Simulation summary

CdZrSi2O7 (C2); G0W0+BSE; binding energy E$_{bind}$ of the lowest momentum-direct exciton 0.615 eV; energy of the first bright exciton 5.902 eV; n at 589 nm including e–h interaction 1.848
AlSBr (C2/m, no. 12); G0W0+BSE; binding energy E$_{bind}$ of the lowest momentum-direct exciton 0.845 eV; n at 589 nm including e–h interaction 1.885